DFT results

Compound, Symmetry, Method, Remark, Result
rubidium manganese phosphide (RbMnP), "P4/nmm, no. 129", r2SCAN+rVV10, -, E_above_hull 0.0 meV per atom; cohesive energy 3.27 eV per atom; D_calc 3.94 g/cm^3
sodium iron oxide (Na14Fe2O9), "P-1, no. 2", r2SCAN+U, -, E_above_hull 45 meV per atom; D_calc 2.75 g/cm^3
bismuth rhenium oxide (Bi3ReO8), "I213, no. 199", r2SCAN, -, E_above_hull 0.0 meV per atom; cohesive energy 4.63 eV per atom; D_calc 8.05 g/cm^3; ΔE_f with SOC -1.418 eV per atom
cesium protactinium uranium sulfide (Cs4PaU3S12), "Im-3m, no. 229", r2SCAN+rVV10, -, E_above_hull 0.0 meV per atom; cohesive energy 4.96 eV per atom; D_calc 5.39 g/cm^3; ΔE_f with SOC -1.727 eV per atom
Y2OCl3, "C2/m, no. 12", r2SCAN+rVV10, -, E_above_hull 0.0 meV per atom; cohesive energy 5.56 eV per atom; D_calc 3.83 g/cm^3
potassium bismuth plutonium oxide (K2BiPuO6), "Fm-3m, no. 225", r2SCAN, -, E_above_hull 2 meV per atom; cohesive energy 4.50 eV per atom; D_calc 6.53 g/cm^3; ΔE_f with SOC -2.082 eV per atom
CeYO2Te, I4mm, r2SCAN, -, E_above_hull 13 meV per atom; cohesive energy 6.43 eV per atom; D_calc 6.34 g/cm^3; ΔE_f with SOC -3.217 eV per atom
Ra2HIO6, Cm, r2SCAN, -, E_above_hull 0.0 meV per atom; cohesive energy 4.06 eV per atom; D_calc 7.09 g/cm^3; ΔE_f with SOC -1.691 eV per atom
rubidium iron sulfide (RbFe2S3), "Cmcm, no. 63", r2SCAN, -, E_above_hull 0.0 meV per atom; cohesive energy 4.09 eV per atom; D_calc 3.35 g/cm^3
RbLiMoO4, Cc, r2SCAN, -, E_above_hull 0.0 meV per atom; cohesive energy 5.07 eV per atom; D_calc 3.25 g/cm^3
Dy3S2Cl5, "Pnma, no. 62", r2SCAN, 4f levels left out, E_above_hull 6 meV per atom; D_calc 5.19 g/cm^3
SrAgSBr, "R-3m, no. 166", r2SCAN+rVV10, -, E_above_hull 35 meV per atom; cohesive energy 3.95 eV per atom; D_calc 4.74 g/cm^3